| Compound | Symmetry | Method | Result |
|---|---|---|---|
| Y$_6$Cu$_8$P$_8$O$_3$ | C222, No. 21 | r²SCAN | Y 4d orbital occupancy per atom 1.8; mean energy of the filled yttrium 4d states measured from the Fermi level -4.05 eV; Cu 3d orbital occupancy per atom 9.7; mean energy of the filled copper 3d states measured from the Fermi level -3.90 eV; P 3p orbital occupancy per atom 4.0; mean energy of the filled phosphorus 3p states measured from the Fermi level -4.35 eV |
| Fe$_2$AsS$_3$ | Pm, No. 6 | r²SCAN | Fe 3d orbital occupancy per atom 6.9; mean energy of the filled iron 3d states measured from the Fermi level -1.92 eV; As 4s orbital occupancy per atom 1.7; mean energy of the filled arsenic 4s states measured from the Fermi level -11.26 eV; As 4p orbital occupancy per atom 3.3; mean energy of the filled arsenic 4p states measured from the Fermi level -3.99 eV |